Simulation summary

GdFeC2 (gadolinium iron carbide) (Amm2, orthorhombic), 155Gd Mössbauer effect by r²SCAN -> isomer shift against a source in SmPd3 (Gd) 0.54 mm/s, quadrupole coupling (Gd) -2.11 mm/s, field gradient Vzz (Gd) -4.80 ×10²¹ V/m², field gradient's asymmetry (Gd) 0.83
intermetallic GdPtSn (Pnma, orthorhombic), 155Gd Mössbauer effect by r²SCAN -> isomer shift against a source in SmPd3 (Gd) 0.48 mm/s, quadrupole coupling (Gd) 1.38 mm/s, field gradient Vzz (Gd) 3.15 ×10²¹ V/m², field gradient's asymmetry (Gd) 0.11
YGdSe2F2 (P4mm, tetragonal), 155Gd Mössbauer effect by r²SCAN -> isomer shift against a source in SmPd3 (Gd) 0.62 mm/s, quadrupole coupling (Gd) 2.78 mm/s, field gradient Vzz (Gd) 6.31 ×10²¹ V/m², field gradient's asymmetry (Gd) 0.00
Ba2GdB2O6Cl (P21/m, monoclinic), 155Gd Mössbauer effect by r²SCAN -> isomer shift against a source in SmPd3 (Gd) 0.53 mm/s, quadrupole coupling (Gd) -1.26 mm/s, field gradient Vzz (Gd) -2.86 ×10²¹ V/m², field gradient's asymmetry (Gd) 0.01